crystal; symmetry; case; theory; result
RuTiTaO6; P42nm; -0.5% biaxial strain in the (001) plane; DFT-r2SCAN; strain normal to the (001) plane 0.545 %
CoGaS7Tb3; P63, #173; -; DFT-r2SCAN; density 5.59 g/cm³